Calculated properties

When Li<sub>4</sub>UO<sub>5</sub> [I4/m] is calculated with r2SCAN+rVV10, the shear modulus is 58 GPa and the Young's modulus is 144 GPa.